Within BEEF-vdW, double perovskite strontium aluminum niobate is found to have a bulk modulus of 163 GPa. Mg14FeVO16 (P4/mmm) was studied in r2SCAN+U shifted to the HSE06 gap, where its refractive index at 589 nm (across c) equals 1.76 and its refractive index at 589 nm (along c) equals 1.78. elpasolite Cs2KYbF6 was studied in DFT-r2SCAN, where its sizes of spin moments (with spin-orbit coupling, Yb) equals 0.89 μB and its net spin moment (with spin-orbit coupling) equals 0.92 μB per formula unit. Within r2SCAN and HSE06, Cu2MnTiS4 (I-42m) is found to have a strongest infrared line of 400 cm-1, a strongest infrared line's intensity of 1454 km/mol, a total infrared intensity of 3041 km/mol and a highest polar longitudinal frequency of 447 cm-1. Pb8Zr5Ti3O24 (Pm) was studied in DFT-r2SCAN, where its formation energy equals -2.63 eV per atom. Within DFT-r2SCAN, Sc6Mg5Ga (Cmmm) is found to have a states at the Fermi level of 0.92 per eV per atom. Within DFT-HSE06, GdF3 (gadolinium fluoride) (Pnma) is found to have a computed least direct gap of 9.71 eV. When GdF3 (Pnma) is measured, the band gap is 11.0 eV (film). Within DFT-r2SCAN, La4YIn5 (P4/mmm) is found to have an interband ε2 (0.5 eV) of 28, an interband ε2 (0.75 eV) of 43, an interband ε2 (1 eV) of 46, an interband ε2 (1.25 eV) of 39, an interband ε2 (1.5 eV) of 32 and an interband ε2 (2 eV) of 21.